Simulation summary

Formula, Space group, System, Method, Remark, Result
orthorhombic MgAl2TiN4, "Pmn21, orthorhombic", -, r2SCAN, -, bulk modulus 177 GPa
InGaZnO4, P2/m, "Hf on In's site next to Sn on Ga's site, an ordered alloy", HSE06, Hf_In–Sn_Ga(+2) can rearrange into a lower defect, net spin moment (charge +2) 0 μB
monoclinic Pd4Cu3In2, "C2/m, monoclinic", -, r2SCAN, -, "electrons per atom (filled shells, Pd 4d) 9.4; band centre from the Fermi level (filled shells, Pd 4d) -2.98 eV; electrons per atom (filled shells, Cu 3d) 9.8; band centre from the Fermi level (filled shells, Cu 3d) -2.56 eV; electrons per atom (filled shells, In 5s) 1.2; band centre from the Fermi level (filled shells, In 5s) -6.37 eV"
triclinic CrO(SeO4), "P-1, triclinic", -, r2SCAN, -, shear modulus 57.7 GPa; Young's modulus 139 GPa; Poisson ratio 0.20; density 4.13 g/cm³; hydrostatic bulk modulus 60.9 GPa; universal anisotropy index 2.2
"Fm-3m SrO(100) on P-3m1 La2O3(01-11), fit 2", -, -, r²SCAN+rVV10, -, work of separation 0.905 J/m²; shortest distance across 2.36 Å; interface dipole -0.843 eV
monoclinic TaSn3SSe7, "Pm, monoclinic", "neutral selenium vacancy (VSe) (site 3 of 7), 24-atom cell, from the pure elements", r²SCAN+D3(BJ), -, formation energy 1.82 eV
rhombohedral PtBi2S, "R-3m, rhombohedral", -, r2SCAN, -, plasma frequency 6.76 eV; rms Fermi velocity 10.2 ×10⁵ m/s; resistivity times mean free path 11.5 ×10⁻¹⁶ Ω m²; lowest plasma frequency 6.50 eV; highest plasma frequency 6.89 eV; resistivity times mean free path along best axis 11.3 ×10⁻¹⁶ Ω m²
tetragonal SrGaBS4, "P4/nbm, tetragonal", -, r²SCAN+D3(BJ)-ATM+SOC, -, formation energy -1.28 eV/atom
hexagonal Pt2B, "P63/mmc, hexagonal", -, HSE06, -, volume 12.7 Å³/atom
cubic W3Pd, "Pm-3n, cubic", -, mBEEF, -, volume 15.2 Å³/atom
orthorhombic KSeF5, "Pnma, orthorhombic", -, r²SCAN shifted to the HSE06 gap, -, refractive index at long wavelengths 1.54; electronic permittivity 2.37; refractive index at 589 nm 1.55; birefringence at long wavelengths 0.110; birefringence at 589 nm 0.116; Abbe number 51
orthorhombic Pt5Ag3, "Amm2, orthorhombic", +1% biaxial strain in the (001) plane, r²SCAN+D3(BJ)-ATM, -, theoretical band gap 0.00 eV
La4SnSbTe2, P2/m, -, r²SCAN+rVV10, -, elastic constant (C46) 20.3 GPa
rhombohedral InAlO3, "R3c, rhombohedral", -, HSE06, -, theoretical band gap 4.22 eV
orthorhombic Pb2Pa2S7, "Imm2, orthorhombic", -, r2SCAN, -, hole mass (along c) 0.26 m_e; hole mass (along a) 0.47 m_e; hole mass (along b) 26 m_e
InNb(PO4)2(SO4), Cc, -, r2SCAN, -, energy above hull 35 meV/atom; cohesive energy 5.30 eV/atom; density 3.28 g/cm³